DFT results

r²SCAN gives tetragonal CrFeRh$_{2}$ [I-4m2, tetragonal] an E$_{hull}$ of 75 meV/atom, a cohesive energy of the solid of 4.88 eV/atom, a DOS at the Fermi level of 0.87 per eV per atom, a γ$_{band}$ of 8.20 mJ/(mol K²) and a density of 9.67 g/cm3.
r²SCAN gives hexagonal SrNiPt [P-6m2, hexagonal] an E$_{hull}$ of 99 meV/atom, a cohesive energy of the solid of 4.55 eV/atom, a DOS at the Fermi level of 0.41 per eV per atom, a γ$_{band}$ of 2.88 mJ/(mol K²), a density of 8.74 g/cm3 and a formation energy E$_{f}$ calculated with spin–orbit coupling (SOC) of -0.479 eV/atom.
r²SCAN predicts that monoclinic V$_{4}$Mo$_{3}$Cr$_{2}$ [C2/m, monoclinic] has an E$_{hull}$ of 75 meV/atom, a cohesive energy of the solid of 4.75 eV/atom, a DOS at the Fermi level of 0.67 per eV per atom, a γ$_{band}$ of 14.22 mJ/(mol K²) and a density of 8.11 g/cm3.
r²SCAN gives orthorhombic Ag$_{3}$Ga$_{2}$Sn [Cmcm, orthorhombic] an E$_{hull}$ of 99 meV/atom, a cohesive energy of the solid of 2.84 eV/atom, a DOS at the Fermi level of 0.34 per eV per atom, a γ$_{band}$ of 4.74 mJ/(mol K²), a density of 8.29 g/cm3 and a formation energy E$_{f}$ calculated with spin–orbit coupling (SOC) of 0.090 eV/atom.
r²SCAN predicts that tetragonal HfPd$_{5}$Sn [P4/mmm, tetragonal] has an E$_{hull}$ of 24 meV/atom, a cohesive energy of the solid of 5.01 eV/atom, a DOS at the Fermi level of 0.20 per eV per atom, a γ$_{band}$ of 3.36 mJ/(mol K²), a density of 11.43 g/cm3 and a formation energy E$_{f}$ calculated with spin–orbit coupling (SOC) of -0.703 eV/atom.
r²SCAN predicts that tetragonal Y$_{2}$Ga$_{9}$Sn [P4/mmm, tetragonal] has an E$_{hull}$ of 150 meV/atom, a cohesive energy of the solid of 3.34 eV/atom, a DOS at the Fermi level of 0.44 per eV per atom, a γ$_{band}$ of 12.4 mJ/(mol K²), a density of 6.50 g/cm3 and a formation energy E$_{f}$ calculated with spin–orbit coupling (SOC) of -0.247 eV/atom.
r²SCAN gives orthorhombic Zr$_{2}$Ru$_{5}$Si$_{3}$ [Cmc2$_{1}$, orthorhombic] an E$_{hull}$ of 50 meV/atom, a cohesive energy of the solid of 6.42 eV/atom, a DOS at the Fermi level of 0.62 per eV per atom, a γ$_{band}$ of 14.7 mJ/(mol K²) and a density of 8.65 g/cm3.
r²SCAN predicts that orthorhombic Sr$_{2}$IrPtGa$_{4}$ [Amm2, orthorhombic] has an E$_{hull}$ of 24 meV/atom, a cohesive energy of the solid of 4.19 eV/atom, a DOS at the Fermi level of 0.43 per eV per atom, a γ$_{band}$ of 8.16 mJ/(mol K²), a density of 8.09 g/cm3 and a formation energy E$_{f}$ calculated with spin–orbit coupling (SOC) of -0.708 eV/atom.
r²SCAN+rVV10 gives tetragonal La$_{8}$GaBi$_{5}$ [I-4, tetragonal] an E$_{hull}$ of 19 meV/atom, a cohesive energy of the solid of 4.58 eV/atom, a DOS at the Fermi level of 0.73 per eV per atom, a γ$_{band}$ of 23.9 mJ/(mol K²), a density of 7.88 g/cm3 and a formation energy E$_{f}$ calculated with spin–orbit coupling (SOC) of -1.023 eV/atom.
r²SCAN gives monoclinic La$_{2}$Ga$_{2}$Si [C2/m, monoclinic] an E$_{hull}$ of 60 meV/atom, a cohesive energy of the solid of 4.40 eV/atom, a DOS at the Fermi level of 0.60 per eV per atom, a γ$_{band}$ of 7.05 mJ/(mol K²) and a density of 5.94 g/cm3.
r²SCAN predicts that hexagonal PrMgPt [P-62m, hexagonal] (remark: 4f levels left out) has an E$_{hull}$ of 0.0 meV/atom, a DOS at the Fermi level of 0.79 per eV per atom, a γ$_{band}$ of 5.58 mJ/(mol K²), a density of 8.68 g/cm3 and a formation energy E$_{f}$ calculated with spin–orbit coupling (SOC) of -0.924 eV/atom.
r²SCAN gives monoclinic Mg$_{2}$Pd$_{3}$Au$_{4}$ [C2/m, monoclinic] an E$_{hull}$ of 64 meV/atom, a cohesive energy of the solid of 3.70 eV/atom, a DOS at the Fermi level of 0.30 per eV per atom, a γ$_{band}$ of 6.48 mJ/(mol K²), a density of 13.04 g/cm3 and a formation energy E$_{f}$ calculated with spin–orbit coupling (SOC) of -0.440 eV/atom.
r²SCAN predicts that half-Heusler TiNiSb has an E$_{hull}$ of 52 meV/atom, a cohesive energy of the solid of 4.52 eV/atom, a DOS at the Fermi level of 0.74 per eV per atom, a γ$_{band}$ of 5.19 mJ/(mol K²), a density of 7.34 g/cm3 and a formation energy E$_{f}$ calculated with spin–orbit coupling (SOC) of -0.554 eV/atom.
r²SCAN+U gives triclinic NiV$_{11}$O$_{18}$ [P1, triclinic] an E$_{hull}$ of 15 meV/atom, a DOS at the Fermi level of 0.23 per eV per atom, a γ$_{band}$ of 16.5 mJ/(mol K²) and a density of 4.98 g/cm3.
r²SCAN+rVV10 predicts that monoclinic Sr$_{3}$La$_{2}$YTe$_{6}$ [C2/m, monoclinic] has an E$_{hull}$ of 44 meV/atom, a cohesive energy of the solid of 4.66 eV/atom, a DOS at the Fermi level of 0.45 per eV per atom, a γ$_{band}$ of 12.7 mJ/(mol K²), a density of 5.66 g/cm3 and a formation energy E$_{f}$ calculated with spin–orbit coupling (SOC) of -1.845 eV/atom.
r²SCAN gives trigonal YHf$_{2}$P$_{3}$ [P-3m1, trigonal] an E$_{hull}$ of 32 meV/atom, a cohesive energy of the solid of 6.05 eV/atom, a DOS at the Fermi level of 0.30 per eV per atom, a γ$_{band}$ of 4.26 mJ/(mol K²), a density of 7.74 g/cm3 and a formation energy E$_{f}$ calculated with spin–orbit coupling (SOC) of -1.547 eV/atom.
r²SCAN gives tetragonal Mg$_{2}$Pd$_{9}$Ag [P4/mmm, tetragonal] an E$_{hull}$ of 13 meV/atom, a cohesive energy of the solid of 3.92 eV/atom, a DOS at the Fermi level of 0.90 per eV per atom, a γ$_{band}$ of 25.4 mJ/(mol K²) and a density of 10.11 g/cm3.
r²SCAN gives hexagonal MgIrGe [P-62m, hexagonal] an E$_{hull}$ of 63 meV/atom, a cohesive energy of the solid of 4.71 eV/atom, a DOS at the Fermi level of 0.27 per eV per atom, a γ$_{band}$ of 1.92 mJ/(mol K²), a density of 10.07 g/cm3 and a formation energy E$_{f}$ calculated with spin–orbit coupling (SOC) of -0.455 eV/atom.
r²SCAN predicts that tetragonal BaNi$_{2}$Si$_{2}$ [P4/nmm, tetragonal] has an E$_{hull}$ of 144 meV/atom, a cohesive energy of the solid of 4.59 eV/atom, a DOS at the Fermi level of 0.47 per eV per atom, a γ$_{band}$ of 5.50 mJ/(mol K²) and a density of 5.38 g/cm3.
r²SCAN predicts that tetragonal Dy$_{4}$Co$_{3}$Ga$_{16}$ [P4/mmm, tetragonal] has an E$_{hull}$ of 0.0 meV/atom, a DOS at the Fermi level of 0.16 per eV per atom, a γ$_{band}$ of 9.0 mJ/(mol K²) and a density of 8.25 g/cm3.
r²SCAN predicts that orthorhombic Ba$_{6}$MgAu$_{2}$ [Immm, orthorhombic] has an E$_{hull}$ of 22 meV/atom, a cohesive energy of the solid of 2.69 eV/atom, a DOS at the Fermi level of 0.72 per eV per atom, a γ$_{band}$ of 15.21 mJ/(mol K²), a density of 5.20 g/cm3 and a formation energy E$_{f}$ calculated with spin–orbit coupling (SOC) of -0.380 eV/atom.
r²SCAN gives orthorhombic La$_{3}$Rh$_{2}$Ge$_{7}$ [Cmmm, orthorhombic] an E$_{hull}$ of 66 meV/atom, a cohesive energy of the solid of 4.93 eV/atom, a DOS at the Fermi level of 0.50 per eV per atom, a γ$_{band}$ of 14.0 mJ/(mol K²) and a density of 7.42 g/cm3.
r²SCAN+rVV10 gives tetragonal Gd$_{2}$Ti$_{2}$O$_{5}$Te$_{2}$ [I4/mmm, tetragonal] an E$_{hull}$ of 49 meV/atom, a cohesive energy of the solid of 6.35 eV/atom, a DOS at the Fermi level of 0.16 per eV per atom, a γ$_{band}$ of 4.2 mJ/(mol K²), a density of 6.24 g/cm3 and a formation energy E$_{f}$ calculated with spin–orbit coupling (SOC) of -2.924 eV/atom.
r²SCAN predicts that orthorhombic Ta$_{2}$Nb$_{3}$B$_{6}$ [Cmmm, orthorhombic] has an E$_{hull}$ of 5 meV/atom, a cohesive energy of the solid of 7.43 eV/atom, a DOS at the Fermi level of 0.26 per eV per atom, a γ$_{band}$ of 6.6 mJ/(mol K²), a density of 9.92 g/cm3 and a formation energy E$_{f}$ calculated with spin–orbit coupling (SOC) of -0.849 eV/atom.
r²SCAN predicts that tetragonal Y$_{2}$Pd$_{2}$Sn [P4/mbm, tetragonal] has an E$_{hull}$ of 0.0 meV/atom, a cohesive energy of the solid of 4.90 eV/atom, a DOS at the Fermi level of 0.50 per eV per atom, a γ$_{band}$ of 5.90 mJ/(mol K²), a density of 7.72 g/cm3 and a formation energy E$_{f}$ calculated with spin–orbit coupling (SOC) of -0.961 eV/atom.
r²SCAN gives Ti2VCo [P4/mmm] an E$_{hull}$ of 6 meV/atom, a cohesive energy of the solid of 4.90 eV/atom, a DOS at the Fermi level of 0.85 per eV per atom, a γ$_{band}$ of 8.04 mJ/(mol K²) and a density of 5.88 g/cm3.
r²SCAN predicts that orthorhombic AgAu$_{3}$Zn$_{2}$ [Cmmm, orthorhombic] has an E$_{hull}$ of 19 meV/atom, a cohesive energy of the solid of 2.85 eV/atom, a DOS at the Fermi level of 0.24 per eV per atom, a γ$_{band}$ of 3.36 mJ/(mol K²), a density of 14.1 g/cm3 and a formation energy E$_{f}$ calculated with spin–orbit coupling (SOC) of -0.168 eV/atom.
r²SCAN gives orthorhombic La$_{4}$Au$_{3}$Ga [Pmm2, orthorhombic] an E$_{hull}$ of 35 meV/atom, a cohesive energy of the solid of 4.42 eV/atom, a DOS at the Fermi level of 0.85 per eV per atom, a γ$_{band}$ of 16.00 mJ/(mol K²), a density of 9.05 g/cm3 and a formation energy E$_{f}$ calculated with spin–orbit coupling (SOC) of -0.836 eV/atom.
r²SCAN gives cubic V$_{6}$InSb [Pm-3, cubic] an E$_{hull}$ of 38 meV/atom, a cohesive energy of the solid of 4.24 eV/atom, a DOS at the Fermi level of 0.17 per eV per atom, a γ$_{band}$ of 3.20 mJ/(mol K²), a density of 7.12 g/cm3 and a formation energy E$_{f}$ calculated with spin–orbit coupling (SOC) of -0.121 eV/atom.
r²SCAN+rVV10 predicts that rhombohedral LiTl$_{4}$Np$_{3}$Te$_{8}$ [R-3m, rhombohedral] has an E$_{hull}$ of 48 meV/atom, a cohesive energy of the solid of 3.73 eV/atom, a DOS at the Fermi level of 0.46 per eV per atom, a γ$_{band}$ of 17.3 mJ/(mol K²), a density of 7.79 g/cm3 and a formation energy E$_{f}$ calculated with spin–orbit coupling (SOC) of -0.822 eV/atom.
r²SCAN gives tetragonal ScZr$_{3}$Sb$_{2}$ [I4mm, tetragonal] an E$_{hull}$ of 0.0 meV/atom, a cohesive energy of the solid of 5.16 eV/atom, a DOS at the Fermi level of 0.92 per eV per atom, a γ$_{band}$ of 13.02 mJ/(mol K²), a density of 6.82 g/cm3 and a formation energy E$_{f}$ calculated with spin–orbit coupling (SOC) of -0.790 eV/atom.
r²SCAN predicts that Co4ZnGa5 [P4/mmm] has an E$_{hull}$ of 89 meV/atom, a cohesive energy of the solid of 3.55 eV/atom, a DOS at the Fermi level of 0.27 per eV per atom, a γ$_{band}$ of 6.3 mJ/(mol K²) and a density of 8.72 g/cm3.